Calculated properties

r2SCAN with HSE06 band edges gives the point defect Sn_{Ga} in monoclinic Ga2Si2O7 in P2_1/c an emission width at 300 K (hole capture at charge 0) of 0.83 eV.
r2SCAN with HSE06 band edges gives the point defect N_{O} in rhombohedral YBiO3 in R3c (remark: further charges may be stable) an emission width at 300 K (electron capture at charge 0) of 0.59 eV.
r2SCAN with HSE06 band edges gives the point defect V_{Se} in orthorhombic Ge4Se3S in Pmn2_1 (site multiplicity 4, Wyckoff letter b, coordinates 0.25, 0.27, 0.95) (remark: further charges may be stable; By its imaginary polar vibration the perfect crystal would distort at 0 K, and these numbers are for the undistorted form) an emission width at 300 K (electron capture at charge +2) of 0.34 eV.
r2SCAN+rVV10 with HSE06 band edges gives the point defect Ge_{As} in orthorhombic Sr3SnAs4 in Pnma (Wyckoff 8d, x = 0.13, y = 0.53, z = 0.96) an emission width at 300 K (electron capture at charge 0) of 0.25 eV.
r2SCAN with HSE06 band edges gives the point defect Mg_{i} in monoclinic Bi2MgO4 in C2/m (remark: further charges may be stable) an emission width at 300 K (hole capture at charge +1) of 0.47 eV.
HSE predicts that Ti on Hf's site in HfO2 in Pca21 has an emission width at 300 K (hole capture at charge -1) of 0.68 eV.
r2SCAN+rVV10 with HSE06 band edges predicts that the point defect V_{P} in chalcopyrite CdSnP2 has an emission width at 300 K (electron capture at charge +1) of 0.24 eV.
r2SCAN with HSE06 band edges gives the point defect As_{Al} in monoclinic Ca3Al2As4 in C2/c (remark: further charges may be stable) an emission width at 300 K (hole capture at charge -2) of 0.37 eV.
r2SCAN with HSE06 band edges predicts that the point defect Cl_{O} in triclinic In(SeO3)(OH) in P-1 (crystallographic site 2i, (x, y, z) = (0.35, 0.88, 0.31)) has an emission width at 300 K (hole capture at charge 0) of 0.84 eV.
DD-RSH-CAM predicts that the point defect In_{Zr} in HfZrO4 in Cmmm (remark: further charges may be stable) has an emission width at 300 K (electron capture at charge 0) of 0.76 eV.
r2SCAN with HSE06 band edges gives the point defect La_{Ca} in tetragonal Ca2GeSiN4 in I-4 (2a (0, 0, 0)) (remark: further charges may be stable) an emission width at 300 K (hole capture at charge -3) of 0.59 eV.
DD-RSH-CAM gives the point defect H_{C} in monoclinic B4C in Cm (2a (0.57, 0, 0.92)) an emission width at 300 K (electron capture at charge 0) of 0.56 eV.
r2SCAN+rVV10 with HSE06 band edges predicts that the point defect V_{Mg} in cubic Mg3ZnTe4 in P-43m (remark: further charges may be stable) has an emission width at 300 K (electron capture at charge -1) of 0.35 eV.
r2SCAN with HSE06 band edges gives the point defect Si_{Mg} in monoclinic Mg2Si2AsP3 in C2 an emission width at 300 K (hole capture at charge +1) of 0.36 eV.
r2SCAN with HSE06 band edges gives O on Sb's site in Ca3SbBO3 in P63/mmc an emission width at 300 K (electron capture at charge +1) of 0.48 eV.
r2SCAN with HSE06 band edges predicts that Al vacancy in GaAl3P4 in P-43m (remark: further charges may be stable) has an emission width at 300 K (electron capture at charge 0) of 0.24 eV.